First-principles data

Calculations on RhZnRbF6 (Imma) with HSE06 yield a calculated Eg (direct) of 3.66 eV and a calculated band-gap energy (incl. SOC) of 3.60 eV. With HSE06, we obtain for ordered In0.5GaAl0.5S3 (C2/c) a calculated Eg (direct) of 2.28 eV and a calculated band-gap energy (incl. SOC) of 2.28 eV. Calculations on Rb3MgInSn3 (P212121) with HSEsol yield a calculated Eg (direct) of 1.37 eV, a calculated band-gap energy (incl. SOC) of 1.26 eV, a calculated density of 3.83 g/cc and an energy above the convex hull of competing phases of 43 meV per atom. With r2SCAN+rVV10, we obtain for InCdCl3 (Pnma) a calculated Eg (direct) of 2.62 eV. With HSE06, we obtain for BeNa2H4 (Pnma) a calculated Eg (direct) of 5.74 eV and a calculated band-gap energy (incl. SOC) of 5.57 eV. Calculations on Rb2AsS3 (C2/m) with HSE06 yield a calculated Eg (direct) of 2.95 eV and a calculated band-gap energy (incl. SOC) of 2.89 eV. Calculations on CuMnRhO4 (Imma) with HSE06+D3 yield a calculated Eg (direct) of 1.05 eV and a calculated density of 6.59 g/cc. Calculations on C12H28N4O2P2 (P-1) with HSE06 yield a calculated Eg (direct) of 4.14 eV and a calculated band-gap energy (incl. SOC) of 4.02 eV.